First-principles data

[SevenNet-0 (machine-learned potential)] TaCoGe [No. 216]: volume of the unit cell (Z = 4) = 190.5 Å³
[DFT (r2SCAN)] delafossite AgScO₂ [No. 166]: volume of the unit cell (hexagonal axes) = 165.4 Å³, number of atoms in the cell = 12
[rigid-ion Morse (force field)] GeSi₃O₈ [No. 47]: volume of the unit cell = 103.4 Å³, number of formula units Z = 1
[rVV10] HfSn₂S₆ [No. 148]: volume of the unit cell (hexagonal axes) = 638.1 Å³, number of formula units Z = 3
[MACE-MPA-0 (machine-learned potential)] Li3Ga2 [R-3m]: volume of the unit cell (hexagonal axes, Z = 3) = 227.0 Å³
[r2SCAN0] K2NiF4-type Ba₂ZrS₄: volume of the unit cell = 389.9 Å³, number of formula units Z = 2, volume per atom = 27.85 Å³
[rSCAN] simple cubic Sn: volume of the unit cell (1 atom) = 28.62 Å³
[DFT-PBEsol] W₃RuN₄ [No. 156]: volume of the unit cell (8 atoms) = 91.24 Å³